{"compound": "CuMn2InSe4", "space_group": "I-42m", "method": "r2SCAN+rVV10", "atomic volume [Å³ per atom]": 24.3}
{"compound": "FrCl3", "space_group": "Pnma", "method": "r2SCAN+rVV10", "effective hole mass along the crystallographic c axis [m_0]": 1.4, "effective hole mass parallel to a [m_0]": 2.4, "hole effective mass along the b axis [m_0]": 16}
{"compound": "amorphous Al2SiO5", "system": "Cr on Si's site, mean over sites", "method": "HSE06", "remark": "this method failed its lab check; a learned potential made the glass; HSE06 spreads holes too much in silica; the carrier often lies away from the defect", "transition level ε(+/2+) measured down from the CBM [eV]": 5.69}
{"compound": "TaN(10-10) [P-6m2] grown on Na3AgO2(110) [Ibam]", "method": "r2SCAN+rVV10", "smallest cross-interface atomic separation [angstrom]": 1.88, "interface dipole potential [eV]": 4.30}
{"compound": "HfLu2Au", "space_group": "P4/mmm", "method": "MS-B86bl", "formation energy from the elements [eV per atom]": -0.39}
{"compound": "CuFeF5", "space_group": "P-1", "method": "HSE06", "max. abs. magnetic moment per Fe atom (within atomic spheres) [μ_B]": 4.11, "max. abs. magnetic moment per Cu atom (within atomic spheres) [μ_B]": 0.80}
{"compound": "Ta2SnO6", "space_group": "C2/c", "system": "iron on the tantalum site (Fe_Ta), substituted fraction x = 1/8", "method": "RS-DDH", "calculated energy gap between occupied and unoccupied states [eV]": 0.550, "total magnetic moment per cell [μ_B]": 3, "maximum site-projected spin moment [μ_B]": 1.875}
{"compound": "W2OsB2", "space_group": "Pnnm", "system": "(110) surface", "method": "r²SCAN", "workfunction [eV]": 4.81}
{"compound": "Ag6TaVS8", "space_group": "P-4m2", "system": "conduction electrons", "method": "r2SCAN + SOC", "remark": "The undoped crystal's own electrons and holes change the coefficient by 10 μV/K or more up to 10¹⁸ per cm³ at 600 K and up to 10¹⁹ at 900 K, and the second set's often at heavier doping and lower temperature too. Those values, of which some even have their sign reversed, hang on the gap, and on giving electrons and holes the same relaxation time. r2SCAN usually makes a gap too narrow. HSE06 gives these bands a gap of 1.84 eV; The electrons are so heavy that they may hop rather than move in bands, which the calculation assumes", "Seebeck coefficient at 600 K and a carrier concentration of 1e+18 cm⁻³ [μV/K]": -736, "Seebeck coefficient at 600 K and a carrier concentration of 1e+19 cm⁻³ [μV/K]": -554, "Seebeck coefficient at 600 K and a carrier concentration of 1e+20 cm⁻³ [μV/K]": -355, "Seebeck coefficient at 600 K and a carrier concentration of 1e+21 cm⁻³ [μV/K]": -150}
{"compound": "CrFeSi2", "space_group": "P2_1", "method": "r²SCAN", "Cr 3d partial density of states at the Fermi level per eV per Cr atom": 0.45, "Fe 3d partial density of states at the Fermi level per eV per Fe atom": 0.37, "Si 3p partial density of states at the Fermi level per eV per Si atom": 0.039}
{"compound": "zinc hexafluorotitanate", "space_group": "Fm-3m", "method": "HSE06", "formation energy from the elements [eV per atom]": -3.21}
{"compound": "In3SeBr7", "space_group": "P3m1", "method": "r2SCAN+rVV10", "NN In–Se separation [angstrom]": 2.63, "NN In–Br separation [angstrom]": 2.70}
{"compound": "ScHf2NiIr2Al3", "space_group": "Amm2", "method": "r²SCAN", "electronic DOS at the Fermi energy [per eV per atom]": 0.49}
{"compound": "C6H12N5NaO5", "space_group": "P-1", "method": "r2SCAN+rVV10", "shear modulus [GPa]": 7.3, "elastic modulus (E) [GPa]": 19.8, "Poisson ratio": 0.35, "mass density [g cm⁻³]": 1.61, "K [GPa]": 18.5, "universal anisotropy factor AU": 8.7}
{"compound": "pyrite-type platinum pernitride", "system": "biaxially strained by -1% in the (111) plane", "method": "PET-MAD-S 1.6 (machine-learned potential)", "total energy per atom referenced to zero strain [meV per atom]": 2.866, "⟨σ∥⟩ (tension positive) [GPa]": -4.983}
{"compound": "Cs6Au2I3Cl", "space_group": "C2/m", "method": "r2SCAN+rVV10", "ΔE_hull [meV per atom]": 71, "cohesive energy [eV per atom]": 2.82, "mass density [g cm⁻³]": 4.46, "DFT+SOC formation energy [eV per atom]": -1.300}